First-principles data

| formula | symmetry | case | functional | result | expt. |
|---|---|---|---|---|---|
| SnGeOF$_2$ | C2/m | - | rev-vdW-DF2 | mass density 4.54 g/cm3 | - |
| YCuOSe | R-3m | - | r2SCAN+rVV10 | mass density 6.20 g/cm3; E$_{hull}$ (compound itself excluded from the hull) 40 meV per atom; crystal binding energy relative to isolated atoms 5.69 eV/atom | - |
| CsAs3F10 | Cm | - | r2SCAN | mass density 3.25 g/cm3; E$_{hull}$ (compound itself excluded from the hull) 40 meV per atom; crystal binding energy relative to isolated atoms 3.67 eV/atom | - |
| huntite (CaMg$_3$(CO$_3$)$_4$) | - | - | r2SCAN | mass density 2.89 g/cm3; E$_{hull}$ (compound itself excluded from the hull) 5 meV per atom; crystal binding energy relative to isolated atoms 5.85 eV/atom | density 2.88 g/cm³ (huntite, X-ray) |
| LiRh$_2$Pb | Fm-3m | - | r2SCAN | mass density 11.33 g/cm3; crystal binding energy relative to isolated atoms 4.09 eV/atom; density of states at the Fermi level 0.34 per eV per atom | - |
| In$_3$AlSb$_4$ | P-43m | - | PBEsol | mass density 5.367 g/cm3; average nearest-neighbour interatomic distance 2.739 Å; a 6.428 Å; Al-site bond length averaged over the 4 nearest neighbours 2.693 Å | - |
| K$_4$Re$_2$OCl$_{10}$ | I4/mmm | - | r2SCAN | mass density 3.36 g/cm3; E$_{hull}$ (compound itself excluded from the hull) 11 meV per atom; crystal binding energy relative to isolated atoms 3.67 eV/atom | - |
| CaNi(SeO$_3$)$_2$ | C2/c | - | r2SCAN+U | mass density 3.96 g/cm3; E$_{hull}$ (compound itself excluded from the hull) 7 meV per atom | - |
| K$_2$AgCuF$_6$ | Fm-3m | - | r2SCAN | mass density 4.13 g/cm3; crystal binding energy relative to isolated atoms 3.62 eV/atom | - |
| Sr$_2$CoSbO$_6$ | P4/m | - | r2SCAN | mass density 6.04 g/cm3; E$_{hull}$ (compound itself excluded from the hull) 44 meV per atom; crystal binding energy relative to isolated atoms 5.00 eV/atom | - |
| AgMnF₃ | #12 | - | r2SCAN+U | mass density 5.36 g/cm3 | - |
| LiCuMgS$_2$ | P3m1 | - | r2SCAN | mass density 3.02 g/cm3; E$_{hull}$ (compound itself excluded from the hull) 53 meV per atom | - |
| Mg$_3$Sb | P-3m1 | no spin | r2SCAN | mass density 3.18 g/cm3; density of states at the Fermi level 0.296 per eV per atom | - |
| La2NiSnTe | P63/mmc | - | r2SCAN | mass density 6.76 g/cm3; crystal binding energy relative to isolated atoms 4.80 eV/atom; density of states at the Fermi level 0.16 per eV per atom | - |
| La$_2$Lu$_4$O$_9$ | C2/m | - | PBE | mass density 8.58 g/cm3; E$_{hull}$ (compound itself excluded from the hull) 61 meV per atom; crystal binding energy relative to isolated atoms 6.98 eV/atom | - |
| Cr2BeB2 | P4/mbm | - | r2SCAN | mass density 5.42 g/cm3; E$_{hull}$ (compound itself excluded from the hull) -9 meV per atom; crystal binding energy relative to isolated atoms 4.99 eV/atom; density of states at the Fermi level 0.31 per eV per atom | - |